Simulation summary

Calculations on Ba₃InAs₃ (barium indium arsenide) (Pnma) with r²SCAN+rVV10 yield a B/G of 1.73, a compressional wave velocity of 3.38 km/s, a shear sound velocity of 1.93 km/s, an average elastic wave velocity vm of 2.15 km/s, a ΘD of 199 K and a minimum phonon thermal conductivity of 0.39 W/mK. Calculations on C21H44LiN3Si2 (P1) with r²SCAN+rVV10 yield a B/G of 1.87, a compressional wave velocity of 3.73 km/s, a shear sound velocity of 2.09 km/s, an average elastic wave velocity vm of 2.32 km/s, a ΘD of 340 K and a minimum phonon thermal conductivity of 1.1 W/mK. With r²SCAN, we obtain for ZrRuRhGa (F-43m) (remark: metallic, and in good metals electrons carry most of the heat) a B/G of 2.10, a compressional wave velocity of 5.85 km/s, a shear sound velocity of 3.16 km/s, an average elastic wave velocity vm of 3.52 km/s, a ΘD of 422 K and a minimum phonon thermal conductivity of 1.1 W/mK. Calculations on Zr6As2N (C2/m) with r²SCAN (remark: metallic, and in good metals electrons carry most of the heat) yield a B/G of 1.93, a compressional wave velocity of 5.82 km/s, a shear sound velocity of 3.22 km/s, an average elastic wave velocity vm of 3.59 km/s, a ΘD of 403 K and a minimum phonon thermal conductivity of 0.97 W/mK. With r²SCAN, we obtain for SrPt₈P₂ (strontium platinum phosphide) (C2/m) (remark: metallic, and in good metals electrons carry most of the heat) a B/G of 3.29, a compressional wave velocity of 4.12 km/s, a shear sound velocity of 1.92 km/s, an average elastic wave velocity vm of 2.16 km/s, a ΘD of 253 K and a minimum phonon thermal conductivity of 0.69 W/mK. With r²SCAN+U, we obtain for Ce₂NCl₂F (Ibam) a B/G of 2.18, a compressional wave velocity of 4.51 km/s, a shear sound velocity of 2.41 km/s, an average elastic wave velocity vm of 2.69 km/s, a ΘD of 296 K and a minimum phonon thermal conductivity of 0.71 W/mK. With r²SCAN, we obtain for Sr2Ir3ZnSi4 (P-4m2) (remark: metallic, and in good metals electrons carry most of the heat) a B/G of 3.14, a compressional wave velocity of 4.63 km/s, a shear sound velocity of 2.19 km/s, an average elastic wave velocity vm of 2.46 km/s, a ΘD of 281 K and a minimum phonon thermal conductivity of 0.73 W/mK. With r²SCAN, we obtain for the Y-Au-Al compound Y₃Au₄Al₄ (Immm) (remark: metallic, and in good metals electrons carry most of the heat) a B/G of 2.17, a compressional wave velocity of 4.44 km/s, a shear sound velocity of 2.37 km/s, an average elastic wave velocity vm of 2.65 km/s, a ΘD of 290 K and a minimum phonon thermal conductivity of 0.69 W/mK. With r²SCAN, we obtain for the Ta-Mo compound Ta₅Mo (C2/m) (remark: metallic, and in good metals electrons carry most of the heat) a B/G of 3.17, a compressional wave velocity of 4.37 km/s, a shear sound velocity of 2.06 km/s, an average elastic wave velocity vm of 2.32 km/s, a ΘD of 265 K and a minimum phonon thermal conductivity of 0.70 W/mK. Calculations on the Mn-Pd-Al compound Mn₂PdAl₃ (P4/mmm) with r²SCAN (remark: metallic, and in good metals electrons carry most of the heat) yield a B/G of 1.50, a compressional wave velocity of 5.78 km/s, a shear sound velocity of 3.44 km/s, an average elastic wave velocity vm of 3.80 km/s, a ΘD of 470 K and a minimum phonon thermal conductivity of 1.2 W/mK. Calculations on CaRuIrB2 (I-4m2) with r²SCAN (remark: metallic, and in good metals electrons carry most of the heat) yield a B/G of 1.73, a compressional wave velocity of 4.92 km/s, a shear sound velocity of 2.81 km/s, an average elastic wave velocity vm of 3.12 km/s, a ΘD of 374 K and a minimum phonon thermal conductivity of 0.95 W/mK. Calculations on Ti2PtAuAl2 (P-6m2) with r²SCAN (remark: metallic, and in good metals electrons carry most of the heat) yield a B/G of 2.32, a compressional wave velocity of 5.09 km/s, a shear sound velocity of 2.67 km/s, an average elastic wave velocity vm of 2.98 km/s, a ΘD of 353 K and a minimum phonon thermal conductivity of 0.92 W/mK. Calculations on ScHfZr₄Ge₄ (scandium hafnium zirconium germanide) (P4/m) with r²SCAN (remark: metallic, and in good metals electrons carry most of the heat) yield a B/G of 1.48, a compressional wave velocity of 5.64 km/s, a shear sound velocity of 3.37 km/s, an average elastic wave velocity vm of 3.73 km/s, a ΘD of 413 K and a minimum phonon thermal conductivity of 0.95 W/mK. Experimentally, TiO2 (rutile, P42/mnm) has a longitudinal speed of sound of 9.15 km/s (polycrystal), a transverse speed of sound of 5.04 km/s and a Debye temperature of 784.4 K (298 K, from elastic constants, Hill average of single-crystal elastic constants, ultrasonic pulse). Calculations on TiO₂(B) with r²SCAN yield a B/G of 2.96, a compressional wave velocity of 8.82 km/s, a shear sound velocity of 4.26 km/s, an average elastic wave velocity vm of 4.79 km/s, a ΘD of 625 K and a minimum phonon thermal conductivity of 1.9 W/mK. With r²SCAN+rVV10, we obtain for RbCdIrCl₆ (rubidium cadmium iridium chloride) (P312) a B/G of 2.61, a compressional wave velocity of 2.92 km/s, a shear sound velocity of 1.47 km/s, an average elastic wave velocity vm of 1.65 km/s, a ΘD of 160 K and a minimum phonon thermal conductivity of 0.35 W/mK. Calculations on CoNi₃P₂ (cobalt nickel phosphide) (Ibam) with r²SCAN (remark: metallic, and in good metals electrons carry most of the heat) yield a B/G of 3.83, a compressional wave velocity of 6.08 km/s, a shear sound velocity of 2.67 km/s, an average elastic wave velocity vm of 3.02 km/s, a ΘD of 403 K and a minimum phonon thermal conductivity of 1.3 W/mK. With r²SCAN+U, we obtain for ZnFeSnF₆ (zinc iron tin fluoride) (C2) a B/G of 3.03, a compressional wave velocity of 4.31 km/s, a shear sound velocity of 2.07 km/s, an average elastic wave velocity vm of 2.32 km/s, a ΘD of 284 K and a minimum phonon thermal conductivity of 0.79 W/mK. Calculations on Ti4NbTe8 (C2/m) with r²SCAN+rVV10 (remark: metallic, and in good metals electrons carry most of the heat) yield a B/G of 1.67, a compressional wave velocity of 3.81 km/s, a shear sound velocity of 2.20 km/s, an average elastic wave velocity vm of 2.44 km/s, a ΘD of 245 K and a minimum phonon thermal conductivity of 0.52 W/mK. Calculations on BaGeSe3 (C2/m) with r²SCAN+rVV10 yield a B/G of 3.04, a compressional wave velocity of 2.95 km/s, a shear sound velocity of 1.41 km/s, an average elastic wave velocity vm of 1.59 km/s, a ΘD of 153 K and a minimum phonon thermal conductivity of 0.34 W/mK. With r²SCAN, we obtain for AgCu₂GaS₄ (silver copper gallium sulfide) (Pmn2₁) (remark: metallic, and in good metals electrons carry most of the heat) a B/G of 3.99, a compressional wave velocity of 4.75 km/s, a shear sound velocity of 2.06 km/s, an average elastic wave velocity vm of 2.32 km/s, a ΘD of 258 K and a minimum phonon thermal conductivity of 0.69 W/mK. With r²SCAN+rVV10, we obtain for C₆H₈CaN₂O₈S₂ (P1̄) a B/G of 2.37, a compressional wave velocity of 4.78 km/s, a shear sound velocity of 2.48 km/s, an average elastic wave velocity vm of 2.78 km/s, a ΘD of 377 K and a minimum phonon thermal conductivity of 1.1 W/mK. Calculations on the Ni-Rh-Cu compound Ni₂RhCu (P4/mmm) with r²SCAN (remark: metallic, and in good metals electrons carry most of the heat) yield a B/G of 2.16, a compressional wave velocity of 5.80 km/s, a shear sound velocity of 3.10 km/s, an average elastic wave velocity vm of 3.47 km/s, a ΘD of 455 K and a minimum phonon thermal conductivity of 1.3 W/mK. With r²SCAN, we obtain for NiGe (nickel germanide) (C2/m) (remark: metallic, and in good metals electrons carry most of the heat) a B/G of 2.25, a compressional wave velocity of 5.41 km/s, a shear sound velocity of 2.86 km/s, an average elastic wave velocity vm of 3.20 km/s, a ΘD of 402 K and a minimum phonon thermal conductivity of 1.1 W/mK. Calculations on the Ni-Pt-Ag compound NiPt₃Ag₂ (P3̄m1) with r²SCAN (remark: metallic, and in good metals electrons carry most of the heat) yield a B/G of 3.05, a compressional wave velocity of 4.15 km/s, a shear sound velocity of 1.98 km/s, an average elastic wave velocity vm of 2.23 km/s, a ΘD of 268 K and a minimum phonon thermal conductivity of 0.74 W/mK.